| crystal | space group | functional | remark | result |
|---|---|---|---|---|
| Zr<sub>6</sub>VTe<sub>2</sub> | P-62m | PBE | - | unit cell volume (9 atoms) 195.8 Å³ |
| Au<sub>4</sub>Al | I4/m | EAM (force field) | doubtful: it relaxed to a cell whose proportions differ from the given one's by over 8% | unit cell volume (Z = 2) 173.7 Å³ |
| PdCo<sub>3</sub>Ge<sub>2</sub>Si<sub>2</sub> | Pm | revPBE | - | unit cell volume 109.0 Å³; number of formula units Z 1; volume per atom 13.62 Å³ |
| Ti6CuGe2 | P-62m | r2SCAN | - | unit cell volume (9 atoms) 143.5 Å³ |
| Ni<sub>2</sub>AuBi | Fm-3m | MACE-MPA-0 (machine-learned potential) | - | unit cell volume 263.9 Å³; number of formula units Z 4 |
| cesium cadmium nitrite (CsCd(NO<sub>2</sub>)<sub>3</sub>) | R3 | PBE | - | unit cell volume (hexagonal axes, 33 atoms) 524.4 Å³; volume per atom 15.89 Å³ |
| KWO2N | C2/c | r2SCAN+rVV10 | - | unit cell volume 716.8 Å³; number of formula units Z 8 |
| K3LuSb2 | Ibam | r2SCAN+rVV10 | - | unit cell volume 973.0 Å³; number of atoms in the cell 24; volume per atom 40.54 Å³ |